Computed values

| Compound | Symmetry | System | Theory | Result |
|---|---|---|---|---|
| barium molybdate(100) surface | P21/m | 13.8 Å slab | LDA | surface IP 6.5 eV |
| Ca2GaTaO6 | C2/m | - | r2SCAN | bulk modulus 186 GPa |